Computed values

At the r²SCAN level, trigonal KSnBO$_{3}$ (P$\bar{3}$m1) shows a unit-cell volume of 187.2 Å³, a number of atoms in the cell of 12 and a volume per atom of 15.60 Å³.